| Compound | Space group | Method | Result |
|---|---|---|---|
| cubic Tb2O3 | - | r2SCAN shifted to the HSE06 gap | onset of direct absorption at 10 per μm 6.29 eV; direct absorption at 589 nm 0.00 per μm; efficiency of an ideal solar cell 0.5 μm thick by direct absorption 0.0 % |
| Ti4Mo | R-3m, #166 | r²SCAN | bulk modulus 136 GPa |